DFT results

Crystal & Space group & Method & Result \\
\hline
Np$_2$Sr$_3$BaN$_6$ & C2/m & DFT (r2SCAN) & unit cell volume (24 atoms) 427.9 Å³; volume per atom 17.83 Å³ \\
hexagonal boron nitride & - & GFN1-xTB (tight binding) & unit cell volume 37.26 Å³; number of atoms in the cell 4 \\